First-principles data

r2SCAN meta-GGA predicts that ScNi2P2 [P-3m1] has a B<sub>0</sub> of 139 GPa.
rev-vdW-DF2 predicts that H<sub>4</sub>NI phase III has a B<sub>0</sub> of 12 GPa. Measurements on H4NI (8-coordinate, Pm-3m) find a bulk modulus of 18.8 GPa (8-coordinate polymorph).
r2SCAN meta-GGA gives A15 Mo3Sn [Pm-3n] a B<sub>0</sub> of 230 GPa.
r2SCAN meta-GGA predicts that Sr<sub>2</sub>TcO<sub>4</sub> [I4/mmm, No. 139] has a B<sub>0</sub> of 142 GPa.